BaSrMgSbP [Cmc21] by r2SCAN+rVV10 -> isochoric heat capacity (50 K) 47.0 J/(mol K), isochoric heat capacity (100 K) 87.0 J/(mol K), isochoric heat capacity (200 K) 112.0 J/(mol K), isochoric heat capacity (298 K) 118.5 J/(mol K), isochoric heat capacity (600 K) 123.0 J/(mol K), isochoric heat capacity (1000 K) 124.0 J/(mol K)